crystal & method & valence band discontinuity ΔE_v (positive if higher in the film) [eV] & conduction band discontinuity ΔE_c (positive if higher in the film) [eV] \\
\hline
CeO2(110) deposited on Cu3VS4(110) & r²SCAN+rVV10 with HSE06 band edges & -2.08 & -0.602 \\